First-principles data

Calculations on rhombohedral Li₂V₅F₁₂ in R3̄, No. 148 with r2SCAN+rVV10 yield a cell volume (hexagonal axes, 57 atoms) of 637.8 Å³.
With PET-MAD-S 1.6 (machine-learned potential), we obtain for NaCl-type cadmium selenide a cell volume of 183.4 Å³ and a number of formula units Z of 4.
With r2SCAN+rVV10, we obtain for Na2TbYSe4 in P2/m a cell volume (Z = 1) of 201.6 Å³.
With r2SCAN+rVV10, we obtain for HfRu2Se6 in Pnnm a cell volume (18 atoms) of 364.0 Å³.